Computed values

The (20-1) surface of BaNiIn in C2/m (ending in Ba over In) was studied in r2SCAN meta-GGA, where its outward relaxation of surface Ba atoms relative to the slab center equals -0.27 Å.